When LaSF (P6̄m2) is calculated with r²SCAN, the S(298.15 K) is 88.50 J/(mol K). When the Mn-Fe compound MnFe (P6̄m2) is calculated with PET-OMAD-S (machine-learned potential), the S(298.15 K) is 47.52 J/(mol K). We ran PET-OMAD-S (machine-learned potential) on strontium calcium telluride (SrCaTe₂) (R3̄m) and found that its S(298.15 K) is 172.64 J/(mol K). We ran PBEsol on Sc2SbSe (P4/mmm) and found that its S(298.15 K) is 141.04 J/(mol K). When SrO (Fm-3m) is measured, the standard entropy is 54.4 J/(mol K) (298 K). When strontium oxide (SrO) (P6₃/mmc) is calculated with PET-OMAD-S (machine-learned potential), the S(298.15 K) is 54.52 J/(mol K). We ran PET-OMAD-S (machine-learned potential) on the Au-Sn compound Au₂Sn (I4/mmm) and found that its S(298.15 K) is 158.16 J/(mol K). When B₂CS (I4̄2d) is calculated with PET-OMAD-S (machine-learned potential), the S(298.15 K) is 28.352 J/(mol K). In the lab, TeO3 (R-3c) at ambient pressure shows a standard entropy of 63.48 J/(mol K) (298 K). When β-TeO₃ (at a pressure of 2 GPa) is calculated with PET-OMAD-S (machine-learned potential), the S(298.15 K) is 70.12 J/(mol K). When zirconium nickel silicide (ZrNiSi₄) (R3̄m) is calculated with PET-OMAD-S (machine-learned potential), the S(298.15 K) is 135.36 J/(mol K). When calcium bismuth iodide (Ca₂BiI) (R3̄m) is calculated with PET-OMAD-S (machine-learned potential), the S(298.15 K) is 190.24 J/(mol K). We ran PET-OMAD-S (machine-learned potential) on Pb3S2Se (P-3m1) and found that its S(298.15 K) is 292.02 J/(mol K). When tantalum telluride (TaTe₄) (P4/mcc) is calculated with PBEsol, the S(298.15 K) is 218.95 J/(mol K). In experiments on NbN (phase not stated) at ambient pressure, the standard entropy is 8.25 cal/(mol K) (298 K). We ran r²SCAN on delta′-NbN (P6₃/mmc) (at a pressure of 2.5 GPa) and found that its S(298.15 K) is 30.36 J/(mol K). When the Ta-Al compound TaAl₃ (P4/mmm) is calculated with r²SCAN, the S(298.15 K) is 110.40 J/(mol K). We ran PBEsol on Mg₄GeSn (R3̄m) and found that its S(298.15 K) is 193.02 J/(mol K). We ran r²SCAN on Ca₃STe₂ (P3̄m1) and found that its S(298.15 K) is 218.64 J/(mol K).